DFT results

r2SCAN meta-GGA predicts that rhombohedral In6WO12 [No. 148] (+2.4% strain applied along the [0001] axis) has a hole effective mass (harmonic mean over directions) of 7.853 m0, an E(ε) − E(0) of 4.083 meV per atom and a uniaxial stress (+ tensile, − compressive) of 4.503 GPa.